DFT results

Q: What does r2SCAN give for Sc6P2TeSe3 (C2/m)?
A: The ρλ along the worst axis is 68.7 ×10⁻¹⁶ Ω m².

Q: What does r2SCAN give for LaRhIn2 (Cmcm)?
A: The incompressibility is 81 GPa.

Task: estimate the optB86b-vdW result for PbBi2O4 (C2).
Answer: atomic volume 18.5 Å³ per atom

Task: estimate the r²SCAN+rVV10 result for FeTaSe4 (P2/m).
Answer: mean atoms-in-molecules (AIM) basin volume for Fe 10.7 Å3, mean atoms-in-molecules (AIM) basin volume for Ta 13.2 Å3 and mean atoms-in-molecules (AIM) basin volume for Se 27.5 Å3

Q: What does r2SCAN give for NpHO (R-3m)?
A: The absolute value of eQV_zz/h at the hydrogen nucleus is 0.0091 MHz and the max. NQR freq. (H) is 0.0084 MHz.

Task: estimate the r²SCAN+U shifted to the HSE06 gap result for Mn2PuO6 (Pnnm).
Answer: refractive index at 589 nm for light polarized along a 2.25, b-axis refractive index at 589 nm 3.28 and refractive index at 589 nm for light polarized along c 2.87

Q: What does r²SCAN+rVV10 with HSE06 band edges give for Ni at the Bi position in SrBi2O4 (C2/m) (site 4i at 0.42 0 0.73, in the growth that favours it most) (remark: further charges may be stable)?
A: The formation energy at the VBM for charge state 0 is 1.22 eV, the formation energy at the VBM for charge state -1 is 3.26 eV and the formation energy at the VBM for charge state -2 is 6.72 eV.

Task: estimate the r²SCAN+U result for Sr2CoIrO6 (P-1).
Answer: effective mass of holes in the [1−10] direction 2.0 m_0, effective mass of holes in a direction inclined at 16° to [111] 3.4 m_0 and effective mass of holes in a direction inclined at 16° to [11−1] 6.5 m_0

Task: estimate the r²SCAN with HSE06's shift result for 69.2HfO2-22.7TiO2-8.1Al2O3 glass (mol%) (remark: a learned potential made the glass).
Answer: calculated optical band gap (Tauc) 4.367 eV and n at 633 nm 2.106

Task: estimate the r2SCAN result for CoNi2Pd (R3m).
Answer: reflectivity (450 nm) 69 %, reflectivity (550 nm) 71 %, reflectivity (633 nm) 72 % and reflectivity (650 nm) 72 %

Q: What does r2SCAN give for Al3BC3 (P63cm)?
A: The effective mass of electrons is 0.70 m_0.

Task: estimate the r²SCAN+rVV10 result for Ca4Fe9O17 (C2).
Answer: formation enthalpy -2.14 eV atom⁻¹

Q: What does AM05 give for K3B6O10Br (R3m)?
A: The lattice parameter a is 10.144 Å and the c is 9.013 Å.
Measurements on it find a = 10.115, c = 8.859 Å (single crystal).

Task: estimate the r²SCAN+U result for CaMnRuO6 (P312).
Answer: atomic volume 12.1 Å³ per atom

Q: What does r²SCAN+U give for K2TlCeBr6 (P21/c)?
A: The first-neighbor distance r(Ce–Br) is 2.91 Å, the first-neighbor distance r(Tl–Br) is 3.25 Å and the first-neighbor distance r(K–Br) is 3.31 Å.

Task: estimate the r2SCAN result for Sr2Bi2O5 (P21/m).
Answer: Sr a-axis RMS displacement at 298 K 0.103 Å, b-axis RMS displacement of Sr at 298 K 0.084 Å, u_rms of Sr along c at 298 K 0.087 Å, Bi a-axis RMS displacement at 298 K 0.096 Å, b-axis RMS displacement of Bi at 298 K 0.092 Å and u_rms of Bi along c at 298 K 0.090 Å

Task: estimate the r2SCAN result for CaLaY2Co (P4/mmm).
Answer: Co 3d electron count per atom (filled states) 8.0 and cobalt 3d band centre (filled states only, Fermi level at zero) -1.86 eV

Q: What does r2SCAN give for AlRhO2 (P63/mmc)?
A: The CIELAB lightness is 78, the CIELAB a* is 4, the CIE b* is 7 and the C* is 8.

Task: estimate the r2SCAN result for Sr4Rh2Zn3 (C2/m).
Answer: CIELAB lightness 74, CIELAB a* -1, CIE b* 4 and C* 4

Q: What does r²SCAN+SOC give for a neutral P vacancy defect in Y4SnPTe2 (P2/m) (32-atom cell)?
A: The D(E) averaged from about 0.4 eV below to about 0.4 eV above E_F is 0.335 states/eV per atom.

Q: What does evGW0@r²SCAN give for ordered Mg0.5Zn0.5O (Pmc21)?
A: The calculated E_gap is 4.64 eV.
As measured, Mg0.5Zn0.5O (alloy) has a band gap of 4.5 eV (film).

Q: What does r2SCAN give for Zr6S (F222) (wavelength: 633, thickness: 10)?
A: The smallest principal plasma frequency ħω_p is 0.93 eV, the second-highest principal plasma energy divided by the highest is 1, the R(633 nm) is 58 %, the Q_LSP (−ε′/ε″) at 633 nm is 0.10, the L* is 80 and the colour coordinate a* is 1.

Q: What does OFR2 give for VMoMnFeAl(11-20) (R3m) (8.1 Å film)?
A: The calculated E_gap is 0.00 eV.

Q: What does HSE06 give for Ag3Cd (Pm-3m) (on the lattice of Ag3In)?
A: The minimum optical phonon frequency ω_min at the Γ point (imaginary modes negative) is 95.76 cm⁻¹.

Q: What does HSE06 give for RbTlCaF4 (I4mm)?
A: The calculated E_g^dir is 5.48 eV, the calculated E_g^SOC is 5.24 eV and the calculated minimum direct band gap with spin-orbit coupling is 5.24 eV.

Task: estimate the r2SCAN result for Ca8Pt2Bi (C2/m).
Answer: volume-normalized absorption cross section of a small nanosphere in water (400–700 nm) 31 μm²/μm³ and volume-normalized absorption cross section of a small nanosphere in water (700–1350 nm) 7.2 μm²/μm³

Q: What does r2SCAN give for ZrMoP (P-62m)?
A: The absolute value of eQV_zz/h at the molybdenum nucleus is 2.35 MHz and the max. NQR freq. (Mo) is 0.704 MHz.

Task: estimate the r2SCAN result for Mg2Te3O8 (C2/c).
Answer: atomic volume 14.5 Å³ per atom

Q: What does r²SCAN+rVV10 shifted to the HSE06 gap give for Pb2MgSnCl8 (P2/m)?
A: The RI at 589 nm (39° from the c axis) is 2.06, the refractive index at 589 nm in a direction 39° from the a axis is 2.10 and the b-axis refractive index at 589 nm is 2.11.

Q: What does HSE06 give for La2ScAlSe6 (Fm-3m)?
A: The calculated E_gap is 1.25 eV.

Task: estimate the PBEsol result for Mg2LuAg (F-43m).
Answer: atomic volume 20.8 Å³ per atom

Q: What does r2SCAN give for TiPdNiGa (F-43m)?
A: The D(E) averaged from about 0.2 eV below to about 0.2 eV above E_F is 0.785 states/eV per atom and the ⟨v_F⟩ is 3.178 10⁵ m/s.